Computed values

* monoclinic Th2C2As (C2/c): the Boltzmann equation for a metal (r²SCAN, scaled by Ziman's formula, with PBEsol's spin-orbit correction) phonon-limited electrical resistivity at 77 K from the Ziman formula 10.17 uOhm cm